crystal; symmetry; theory; calculated absorption onset relative to the band gap [eV]; direct absorption onset at α = 10 μm⁻¹ [eV]; optical absorption coefficient for vertical transitions at a wavelength of 589 nm [per μm]; ideal solar cell efficiency for a 0.5 μm thick absorber with direct absorption only [%]
KVP2S7; C2; r2SCAN shifted to the HSE06 gap; 0.03; 3.53; 0.00; 7.2
Bi6FeP2O14F2; C2/c; r2SCAN+U shifted to the HSE06 gap; 1.90; 4.61; 0.00; 1.5
MnSb2Se4; C2/m; r2SCAN+rVV10 shifted to the HSE06 gap; 0.25; 1.95; 20; 24.9
InGaSe3; Cmc21; r2SCAN+rVV10 shifted to the HSE06 gap; 0.25; 2.92; 1.7; 19.2
AgPd2O3 (silver palladium oxide); P-3m1; r2SCAN shifted to the HSE06 gap; 0.34; 1.94; 21; 23.7
Sc2IrO6 (scandium iridium oxide); P4_2/mnm; r2SCAN shifted to the HSE06 gap; 0.08; 1.92; 6.7; 28.4
CuInI2Br2; P1; r2SCAN+rVV10 shifted to the HSE06 gap; 0.07; 3.07; 0.00; 11.4
YScSe3 (yttrium scandium selenide); Imm2; r2SCAN+rVV10 shifted to the HSE06 gap; 0.69; 2.93; 0.00; 9.7